DFT results

1. Ti6CN (P-31c), (11-22) surface: r2SCAN meta-GGA γ_surf 2.26 J/m²
2. Fe3Co7 (C2/m), (510) surface: r2SCAN meta-GGA γ_surf 2.52 J/m²
3. Au1 La1 Si1 Zn2 (0 1 0) (Imm2), d_slab = 12.7 Å: WC (remark: doubtful: it includes the strain energy of another functional's geometry) γ_surf 1.49 J/m²
4. NaAu3Sn4 (P63mc), (10-10) surface: r2SCAN meta-GGA γ_surf 0.52 J/m²